Computed values

[r2SCAN+rVV10] CuHg3AlO5 (space group P-1): unit cell volume (40 atoms) = 572.8 Å³, volume per atom = 14.32 Å³